Compound & Symmetry & Case & Theory & Wavenumber of the lowest-lying optical phonon at the Brillouin zone centre (negative if imaginary) [cm⁻¹] \\
\hline
In2Al2P3As & P-4m2 & +3% uniaxial strain along [110] & HSE06 & 55.90 \\